When Ca₂Ge₄Sr (space group Immm) is calculated with r2SCAN, the real dielectric function ε1(633 nm) is 8.5 and the imaginary part of the dielectric function at 633 nm is 8.5.

When Ag₅AlZn₂ (space group Pbam) is calculated with r2SCAN, the real dielectric function ε1(633 nm) is -14 and the imaginary part of the dielectric function at 633 nm is 14.

When ordered ZrFeRhGa₀.₅Al₀.₅ (space group P4̄m2) is calculated with r2SCAN, the real dielectric function ε1(633 nm) is 7.8 and the imaginary part of the dielectric function at 633 nm is 14.

We ran r2SCAN on Ge₂ZnZr (space group P4/nmm) and found that its real dielectric function ε1(633 nm) is 4.0 and its imaginary part of the dielectric function at 633 nm is 27.